{"formula": "InSiTe2S", "sg": "C2", "xc": "r2SCAN+D3(BJ)", "average nearest-neighbor distance for tellurium atoms [Å]": 2.512, "average nearest-neighbor distance for sulfur atoms [Å]": 2.126}